First-principles data

With r2SCAN+U, we obtain for CdI2-type vanadium dibromide (P-3m1, no. 164) a conventional cell volume of 81.66 Å³, a number of atoms in the cell of 3 and a volume per atom of 27.22 Å³.
Calculations on PrSbTe (P4/nmm, no. 129) with GGA-PBE yield a conventional cell volume of 180.4 Å³ and a number of formula units Z of 2.